Computed values

* (111) Cr3Al surface (Pm-3n), a half layer of Cr termination above Al: r2SCAN sphere-integrated magnetic moment of the topmost chromium atoms 3.55 μ_B
* barium orthosilicate (P21/m): r2SCAN elastic tensor component C44 20.0 GPa, elastic tensor component C55 23.2 GPa, elastic tensor component C66 23.0 GPa, elastic tensor component C15 -23.7 GPa, elastic tensor component C25 -5.6 GPa, elastic tensor component C35 -25.4 GPa
* Cs2P3 (Fmmm): r2SCAN+rVV10 magnetization M 0.00 μ_B/atom
* SbO(AsO4) (P212121), electrons: r2SCAN + SOC thermopower at 600 K for a doping level of 1e+18 cm⁻³ -474 μV K⁻¹, thermopower at 600 K for a doping level of 1e+19 cm⁻³ -279 μV K⁻¹, thermopower at 600 K for a doping level of 1e+20 cm⁻³ -110 μV K⁻¹
* largely disordered AlPt/alumina gate stack: r2SCAN with HSE06 band edges (remark: a learned potential made the glass; doubtful) p-SBH 4.274 eV
* CsTlPaCl6 (P-31c): HSE06 calculated direct gap E_g^dir 2.99 eV
* MgPu2Br6 (C2/m): HSE06 calculated direct gap E_g^dir 1.25 eV
* Sr2GeO2S2 (C2/m): PBEsol+D3 ΔH_f -2.11 eV/atom
* Rb3YNp2S6 (C2/m): r2SCAN+rVV10 μ_Np 3.64 μ_B
* VCrRu (Amm2): r2SCAN ΔH_f -0.16 eV/atom
* ordered RaHf0.75Ti0.25O3 (P4/mmm): r2SCAN cell volume per atom 14.6 Å³ per atom
* CoPd4Al5 (P4/mmm): MACE-MPA-0 (machine-learned potential) bulk modulus 160 GPa
* NbRuSi (P-6m2): PET-OMAD-S (machine-learned potential) C44 63.77 GPa, Hill-averaged Poisson ratio 0.337, longitudinal wave speed c_L in a polycrystal 6.334 km/s, transverse sound velocity v_t of the polycrystalline aggregate 3.141 km/s, θ_D^el 430.2 K
* LaRh4Sn6 (I-42m): r2SCAN average QTAIM charge of La 1.55 e, average QTAIM charge of Rh -0.88 e, average QTAIM charge of Sn 0.33 e
* TlBi2NbO6 (R3): r2SCAN V_zz(Tl) 10.7 ×10²¹ V/m², EFG asymmetry (Tl) 0.00, V_zz(Nb) 3.53 ×10²¹ V/m², EFG asymmetry (Nb) 0.00, magnitude of e²qQ/h at the Nb site 27.3 MHz, max. NQR freq. (Nb) 4.55 MHz
* Ti2AuIn (P4/mmm): r2SCAN average spin moment m_s per Ti site including the moments it induces 1.11 μ_B
* MgAg(110) on top of Bi2In4S9(001): r2SCAN+rVV10 (remark: this method failed a lab check: work of separation) interfacial work of separation 1.12 J/m2
* (101) ZrAg2 surface (I4/mmm), a half layer of Zr termination above Ag: r2SCAN surface relaxation Δz of the outer Zr atoms (relative to the slab center, outward positive) -0.29 angstrom
* ScHf4N5 (I4/m): r2SCAN cell volume per atom 11.5 Å³ per atom
* NaCdAcBr6 (P-31c): r2SCAN+rVV10 cell volume per atom 33.2 Å³ per atom
* Zr5CP3 (P63/mcm): r2SCAN interband part of Im ε(ω) at a photon energy of 3 eV 15, interband part of Im ε(ω) at a photon energy of 5 eV 11
* Ca2SnGeTe4 (Pm): r2SCAN+rVV10 magnetization M 0.00 μ_B/atom
* C4H2Cl2N4O2 (C2/c), point defect V_C, site 8f at 0.11 0.43 0.12: r2SCAN+rVV10 with HSE06 band edges (0/+1) charge transition level above the VBM 0.76 eV, (0/+1) charge transition level below the CBM 2.74 eV, (−1/0) charge transition level above the VBM 3.26 eV, (−1/0) charge transition level below the CBM 0.24 eV, (−2/−1) charge transition level above the VBM 3.39 eV, (−2/−1) charge transition level below the CBM 0.11 eV
* CePtAl5 (P4/mmm): r2SCAN cell volume per atom 18.8 Å³ per atom